DFT results

When Sr2EuSbO6 (space group #148) is calculated with r²SCAN, the unit cell volume (hexagonal axes) is 434.1 Å³ and the number of atoms in the cell is 30.

We ran r²SCAN on Li3CuS2 (space group #72) and found that its unit cell volume is 353.8 Å³ and its number of formula units Z is 4.

When ZnP2S6 (space group #122) is calculated with r²SCAN, the unit cell volume (Z = 4) is 816.1 Å³.

When Mn2Fe2PdPt5Ni6 (space group Fmm2) is calculated with PBEsol, the unit cell volume is 809.1 Å³ and the number of atoms in the cell is 64.

When Ti2TaNbCo8 (space group #160) is calculated with PBEsol, the conventional cell volume (hexagonal axes) is 429.8 Å³ and the number of formula units Z is 3.

When SrRhPdGa2 (space group I-4m2) is calculated with r²SCAN, the volume of the unit cell is 195.4 Å³, the number of formula units Z is 2 and the volume per atom is 19.54 Å³.

When CoFeCl6 (space group R3) is calculated with r²SCAN+U, the unit cell volume (hexagonal axes, Z = 3) is 553.4 Å³.

When C9H10N2 (space group #4) is calculated with rVV10, the unit cell volume is 376.0 Å³ and the number of atoms in the cell is 42.

When TaNbAl2 (space group P4/mmm) is calculated with r²SCAN, the cell volume is 66.48 Å³ and the number of atoms in the cell is 4.

When CuAu-ordered CuAlSe2 is calculated with r²SCAN, the volume of the conventional unit cell is 86.23 Å³ and the number of formula units Z is 1.

We ran r²SCAN on NaLaRu2O6 (space group #44) and found that its unit-cell volume is 234.1 Å³ and its number of atoms in the cell is 20.

We ran r²SCAN on Cu4HfS4 (space group P-43m) and found that its unit cell volume (9 atoms) is 163.8 Å³ and its volume per atom is 18.20 Å³.